First-principles data

Crystal & Symmetry & Functional & Result \\
\hline
Al₂Ga₂PdGe & R3m & MACE-MPA-0 (machine-learned potential) & unit cell volume (hexagonal axes) 336.9 Å³; number of atoms in the cell 18; volume per atom 18.71 Å³ \\
Cd₂CaSrP₃ & Cm & DFT (PBEsol) & unit cell volume (Z = 4) 634.6 Å³ \\
MgBi₂I₂ & R3̄m & rev-vdW-DF2 & unit cell volume (hexagonal axes, 15 atoms) 559.7 Å³ \\
In3GaAsBi3 & Pmm2 & AM05 & unit cell volume 276.9 Å³; number of atoms in the cell 8 \\
ReSi₁₇N₂₄ & Pm & r2SCAN meta-GGA & unit cell volume 444.8 Å³; number of formula units Z 1 \\
W6RuCo & Pm-3 & r²SCAN+rVV10 & unit cell volume 119.3 Å³; number of atoms in the cell 8; volume per atom 14.91 Å³ \\
ordered Ge₀.₉Si₀.₁ & R3m & DFT (PBEsol) & unit cell volume (hexagonal axes, 30 atoms) 673.8 Å³; volume per atom 22.46 Å³ \\
Zn₄P₂S & P4/mmm & DFT (PBE) & unit cell volume 126.2 Å³; number of formula units Z 1 \\
rhombohedral rubidium germanium bromide & R3m & r2SCAN meta-GGA & unit cell volume (hexagonal axes) 542.1 Å³; number of formula units Z 3; volume per atom 36.14 Å³ \\
Fe₈W₃Hf & P3m1 & r2SCAN meta-GGA & unit cell volume 159.5 Å³; number of formula units Z 1; volume per atom 13.29 Å³ \\
CdAs & Pbca & PET-OMAD-S (machine-learned potential) & unit cell volume (16 atoms) 372.9 Å³ \\
HgCd3S2Se2 & P3m1 & Stillinger-Weber (force field) & unit cell volume 210.3 Å³; number of atoms in the cell 8 \\
SrBa₃O₄ & Cmmm & r²SCAN+D3(BJ) & unit cell volume 320.6 Å³; number of formula units Z 2 \\
NbTaN₂ & P2/m & DFT-LDA & unit cell volume 124.4 Å³; number of formula units Z 3 \\
ordered Ga₀.₂₅Al₀.₇₅Sb₀.₇₅As₀.₂₅ & Pmm2 & r2SCAN meta-GGA & unit cell volume 221.2 Å³; number of atoms in the cell 8; volume per atom 27.65 Å³ \\
Sn₆AuCo & R3̄ & SevenNet-0 (machine-learned potential) & unit cell volume (hexagonal axes, Z = 3) 598.0 Å³ \\
Zr₄C₃N & Pm3̄m & BEEF-vdW & unit cell volume (8 atoms) 102.9 Å³; volume per atom 12.86 Å³ \\
Cu₃NiSc₄ & P4/mmm & PET-OMat-S (machine-learned potential) & unit cell volume (Z = 1) 134.6 Å³; volume per atom 16.82 Å³ \\
silicon dicarbide & P4₁2₁2 & HSE06 hybrid DFT & unit cell volume 219.4 Å³; number of formula units Z 8 \\
Cd₃LaMg₂ & Amm2 & DFT (PBEsol) & unit cell volume (Z = 2) 285.9 Å³ \\
ordered MoS₀.₅Se₁.₅ & P2₁/m & HSE06+D3 & unit cell volume (12 atoms) 234.3 Å³ \\
BaBi2 & P21/m & BLYP & unit cell volume (Z = 2) 254.9 Å³; volume per atom 42.48 Å³ \\
W₂Tb₂Si₂C & I4/mmm & r2SCAN meta-GGA & unit cell volume 252.8 Å³; number of atoms in the cell 14 \\
triclinic nickel metavanadate & - & DFT (PBEsol) & unit cell volume (27 atoms) 283.1 Å³ \\